Within r²SCAN, BaGa₂Si₂ (barium gallium silicide) (space group Pnma, No. 62) is found to have an energy above the ground-state hull of 7 meV per atom, an energy of cohesion of 3.79 eV/atom, a D(EF) of 0.11 per eV per atom, a bare electronic specific heat coefficient γ of 1.35 mJ/(mol K²) and a calculated density of 4.84 g/cm^3.
Within r²SCAN, the Mg-In-Bi compound Mg₈In₂Bi (space group C2/m, No. 12) is found to have an energy above the ground-state hull of 69 meV per atom, an energy of cohesion of 1.97 eV/atom, a D(EF) of 0.42 per eV per atom, a bare electronic specific heat coefficient γ of 10.8 mJ/(mol K²), a calculated density of 4.12 g/cm^3 and a SOC-corrected formation energy of -0.078 eV/atom.
Within r²SCAN, the Nb-Mo-Ru compound Nb₆MoRu (space group I4/mmm, No. 139) is found to have an energy above the ground-state hull of 0.0 meV per atom, an energy of cohesion of 6.49 eV/atom, a D(EF) of 0.60 per eV per atom, a bare electronic specific heat coefficient γ of 11.28 mJ/(mol K²) and a calculated density of 9.18 g/cm^3.
Within r²SCAN, La₃N₂Se (space group Cmcm, No. 63) is found to have an energy above the ground-state hull of 59 meV per atom, an energy of cohesion of 5.70 eV/atom, a D(EF) of 0.36 per eV per atom, a bare electronic specific heat coefficient γ of 5.04 mJ/(mol K²) and a calculated density of 6.35 g/cm^3.
Within r²SCAN, the Ta-Pd-Au compound TaPd₆Au (space group P4/mmm, No. 123) is found to have an energy above the ground-state hull of 0.0 meV per atom, an energy of cohesion of 4.86 eV/atom, a D(EF) of 0.46 per eV per atom, a bare electronic specific heat coefficient γ of 8.64 mJ/(mol K²), a calculated density of 13.7 g/cm^3 and a SOC-corrected formation energy of -0.364 eV/atom.
the Y-Fe-Cu compound Y₃Fe₇Cu₂ (space group R3̄m, No. 166) was studied in r²SCAN, where its energy above the ground-state hull equals 104 meV per atom, its energy of cohesion equals 4.38 eV/atom, its D(EF) equals 0.72 per eV per atom, its bare electronic specific heat coefficient γ equals 20.3 mJ/(mol K²) and its calculated density equals 6.89 g/cm^3.
the Cr-Ni-Pt compound CrNi₃Pt (space group C2/m, No. 12) was studied in r²SCAN, where its energy above the ground-state hull equals 104 meV per atom, its energy of cohesion equals 4.71 eV/atom, its D(EF) equals 0.97 per eV per atom, its bare electronic specific heat coefficient γ equals 11.40 mJ/(mol K²), its calculated density equals 11.6 g/cm^3 and its SOC-corrected formation energy equals -0.085 eV/atom.
Within r²SCAN, La₂In₂Si (lanthanum indium silicide) (space group Cmcm, No. 63) is found to have an energy above the ground-state hull of 50 meV per atom, an energy of cohesion of 4.15 eV/atom, a D(EF) of 0.42 per eV per atom, a bare electronic specific heat coefficient γ of 5.00 mJ/(mol K²) and a calculated density of 6.27 g/cm^3.
the Y-Mg-Ni-Pt compound Y₃Mg₃NiPt₂ (space group P6̄2m, No. 189) was studied in r²SCAN, where its energy above the ground-state hull equals 13 meV per atom, its energy of cohesion equals 4.48 eV/atom, its D(EF) equals 0.85 per eV per atom, its bare electronic specific heat coefficient γ equals 18.09 mJ/(mol K²), its calculated density equals 6.98 g/cm^3 and its SOC-corrected formation energy equals -0.752 eV/atom.
CsLiAlSb₂ (cesium lithium aluminum antimonide) (space group C2/m, No. 12) was studied in r2SCAN+rVV10, where its energy above the ground-state hull equals 72 meV per atom, its energy of cohesion equals 2.83 eV/atom, its D(EF) equals 0.15 per eV per atom, its bare electronic specific heat coefficient γ equals 1.75 mJ/(mol K²), its calculated density equals 4.37 g/cm^3 and its SOC-corrected formation energy equals -0.488 eV/atom.
the Rh-Ti-Ga compound Rh₂TiGa (space group I4/mmm, No. 139) was studied in r²SCAN, where its energy above the ground-state hull equals 0.0 meV per atom, its energy of cohesion equals 5.55 eV/atom, its D(EF) equals 0.27 per eV per atom, its bare electronic specific heat coefficient γ equals 2.56 mJ/(mol K²) and its calculated density equals 9.57 g/cm^3.
Within r²SCAN, the Ba-Sr-Pd-Au compound Ba₂Sr₆PdAu (space group Fm3̄m, No. 225) is found to have an energy above the ground-state hull of 13 meV per atom, an energy of cohesion of 2.55 eV/atom, a D(EF) of 0.66 per eV per atom, a bare electronic specific heat coefficient γ of 15.4 mJ/(mol K²), a calculated density of 3.84 g/cm^3 and a SOC-corrected formation energy of -0.316 eV/atom.
the Ta-Nb-Fe compound Ta₂Nb₅Fe (space group Pbam, No. 55) was studied in r²SCAN, where its energy above the ground-state hull equals 54 meV per atom, its energy of cohesion equals 6.56 eV/atom, its D(EF) equals 0.96 per eV per atom, its bare electronic specific heat coefficient γ equals 18.08 mJ/(mol K²), its calculated density equals 10.67 g/cm^3 and its SOC-corrected formation energy equals 0.025 eV/atom.
Within r²SCAN, Ti₆IrAs₂ (titanium iridium arsenide) (space group P6̄2m, No. 189) is found to have an energy above the ground-state hull of 49 meV per atom, an energy of cohesion of 5.39 eV/atom, a D(EF) of 0.67 per eV per atom, a bare electronic specific heat coefficient γ of 14.13 mJ/(mol K²), a calculated density of 7.17 g/cm^3 and a SOC-corrected formation energy of -0.839 eV/atom.
Tl₃Bi₂MnTe₆ (thallium bismuth manganese telluride) (space group C2/m, No. 12) was studied in r2SCAN+rVV10, where its energy above the ground-state hull equals 21 meV per atom, its energy of cohesion equals 2.91 eV/atom, its D(EF) equals 0.32 per eV per atom, its bare electronic specific heat coefficient γ equals 9.1 mJ/(mol K²), its calculated density equals 7.92 g/cm^3 and its SOC-corrected formation energy equals -0.293 eV/atom.
Within r²SCAN, the Mg-Ag-Ga compound Mg₆Ag₁₀Ga (space group P3̄1m, No. 162) is found to have an energy above the ground-state hull of 72 meV per atom, an energy of cohesion of 2.55 eV/atom, a D(EF) of 0.31 per eV per atom, a bare electronic specific heat coefficient γ of 12.6 mJ/(mol K²) and a calculated density of 6.98 g/cm^3.
Heusler Zr₂TiAl was studied in r²SCAN, where its energy above the ground-state hull equals 69 meV per atom, its energy of cohesion equals 5.15 eV/atom, its D(EF) equals 0.76 per eV per atom, its bare electronic specific heat coefficient γ equals 7.20 mJ/(mol K²) and its calculated density equals 5.30 g/cm^3.
Within r2SCAN+rVV10, TiTeS (space group P3m1, No. 156) is found to have an energy above the ground-state hull of 15 meV per atom, an energy of cohesion of 4.69 eV/atom, a D(EF) of 0.33 per eV per atom, a bare electronic specific heat coefficient γ of 2.34 mJ/(mol K²), a calculated density of 4.90 g/cm^3 and a SOC-corrected formation energy of -1.187 eV/atom.
Rb₂CaCu₃F₁₂ (rubidium calcium copper fluoride) (space group C2/m, No. 12) was studied in r²SCAN, where its energy above the ground-state hull equals 9 meV per atom, its energy of cohesion equals 3.92 eV/atom, its D(EF) equals 0.22 per eV per atom, its bare electronic specific heat coefficient γ equals 9.5 mJ/(mol K²) and its calculated density equals 3.88 g/cm^3.
Within r²SCAN, the Zr-Au-In compound ZrAu₆In (space group Pmm2, No. 25) is found to have an energy above the ground-state hull of 54 meV per atom, an energy of cohesion of 3.89 eV/atom, a D(EF) of 0.40 per eV per atom, a bare electronic specific heat coefficient γ of 7.60 mJ/(mol K²), a calculated density of 15.72 g/cm^3 and a SOC-corrected formation energy of -0.321 eV/atom.
Within r²SCAN, BaSrAuGeSi₂ (space group Fmmm, No. 69) is found to have an energy above the ground-state hull of 17 meV per atom, an energy of cohesion of 4.09 eV/atom, a D(EF) of 0.13 per eV per atom, a bare electronic specific heat coefficient γ of 1.80 mJ/(mol K²), a calculated density of 5.98 g/cm^3 and a SOC-corrected formation energy of -0.693 eV/atom.
the Ba-Mg-Zn compound BaMg₄Zn₉ (space group I4/mcm, No. 140) was studied in r²SCAN, where its energy above the ground-state hull equals 0.0 meV per atom, its energy of cohesion equals 1.78 eV/atom, its D(EF) equals 0.21 per eV per atom, its bare electronic specific heat coefficient γ equals 7.0 mJ/(mol K²) and its calculated density equals 5.32 g/cm^3.
Within r²SCAN, SrFe2AsP (space group I4mm) is found to have an energy above the ground-state hull of 5 meV per atom, an energy of cohesion of 4.19 eV/atom, a D(EF) of 0.10 per eV per atom, a bare electronic specific heat coefficient γ of 1.20 mJ/(mol K²) and a calculated density of 5.37 g/cm^3.
the Ca-Ni-In compound CaNi₂In₂ (space group C2/m, No. 12) was studied in r²SCAN, where its energy above the ground-state hull equals 64 meV per atom, its energy of cohesion equals 3.53 eV/atom, its D(EF) equals 0.58 per eV per atom, its bare electronic specific heat coefficient γ equals 6.80 mJ/(mol K²) and its calculated density equals 6.41 g/cm^3.
Within r2SCAN+U, Cr₂ZrSbO₈ (space group Cmmm, No. 65) is found to have an energy above the ground-state hull of 90 meV per atom, a D(EF) of 0.30 per eV per atom, a bare electronic specific heat coefficient γ of 8.4 mJ/(mol K²), a calculated density of 5.60 g/cm^3 and a SOC-corrected formation energy of -2.384 eV/atom.
the Ti-Pt-Cu compound TiPt₂Cu (space group I4/mmm, No. 139) was studied in r²SCAN, where its energy above the ground-state hull equals 0.0 meV per atom, its energy of cohesion equals 5.81 eV/atom, its D(EF) equals 0.43 per eV per atom, its bare electronic specific heat coefficient γ equals 4.04 mJ/(mol K²), its calculated density equals 14.63 g/cm^3 and its SOC-corrected formation energy equals -0.806 eV/atom.
Within r²SCAN, the Zr-Co-Zn-In compound ZrCoZnIn (space group F4̄3m, No. 216) is found to have an energy above the ground-state hull of 121 meV per atom, an energy of cohesion of 3.78 eV/atom, a D(EF) of 0.26 per eV per atom, a bare electronic specific heat coefficient γ of 2.40 mJ/(mol K²) and a calculated density of 8.31 g/cm^3.
Within r²SCAN, CuInTiS₃ (copper indium titanium sulfide) (space group Cmcm, No. 63) is found to have an energy above the ground-state hull of 95 meV per atom, an energy of cohesion of 4.24 eV/atom, a D(EF) of 0.03 per eV per atom, a bare electronic specific heat coefficient γ of 0.42 mJ/(mol K²) and a calculated density of 4.64 g/cm^3.
Pt₉Ag₃B₅ (platinum silver boride) (space group P6̄2m, No. 189) was studied in r²SCAN, where its energy above the ground-state hull equals 78 meV per atom, its energy of cohesion equals 5.48 eV/atom, its D(EF) equals 0.22 per eV per atom, its bare electronic specific heat coefficient γ equals 9.0 mJ/(mol K²), its calculated density equals 15.95 g/cm^3 and its SOC-corrected formation energy equals -0.123 eV/atom.
Within r²SCAN, HfMoN (hafnium molybdenum nitride) (space group P4/nmm, No. 129) is found to have an energy above the ground-state hull of 35 meV per atom, an energy of cohesion of 6.87 eV/atom, a D(EF) of 0.35 per eV per atom, a bare electronic specific heat coefficient γ of 2.46 mJ/(mol K²), a calculated density of 12.15 g/cm^3 and a SOC-corrected formation energy of -1.273 eV/atom.
Ta₇S₁₂ (tantalum sulfide) (space group C2/m, No. 12) was studied in r2SCAN+rVV10, where its energy above the ground-state hull equals 17 meV per atom, its energy of cohesion equals 6.26 eV/atom, its D(EF) equals 0.39 per eV per atom, its bare electronic specific heat coefficient γ equals 17.3 mJ/(mol K²), its calculated density equals 7.78 g/cm^3 and its SOC-corrected formation energy equals -1.239 eV/atom.
the Ca-Ag-Zn-Ga compound Ca₂Ag₄Zn₃Ga (space group P4̄m2, No. 115) was studied in r²SCAN, where its energy above the ground-state hull equals 75 meV per atom, its energy of cohesion equals 2.50 eV/atom, its D(EF) equals 0.47 per eV per atom, its bare electronic specific heat coefficient γ equals 11.0 mJ/(mol K²) and its calculated density equals 6.36 g/cm^3.